First-principles data

formula & symmetry & method & remark & energy relative to the composition-weighted average of Cs$_{2}$NaAsBr$_{6}$ and Cs$_{2}$NaAsCl$_{6}$ in their Fm$\bar{3}$m forms [meV/atom] \\
\hline
Cs$_{2}$NaAsBr$_{2}$Cl$_{4}$ & I4/mmm, #139 & GGA-PBEsol & doubtful: the cell and its end members may not have kept one structure & 4.970 \\